Calculated properties

Formula; Symmetry; Method; Result
Ba3SnTi2O9; P-3m1; DFT-HSE06; "cell volume 195.5 Å³; number of atoms in the cell 15; volume per atom 13.03 Å³"
Ba2La4S7O; R3m; DFT-r2SCAN; "unit-cell volume (hexagonal axes) 1320 Å³; number of formula units Z 3"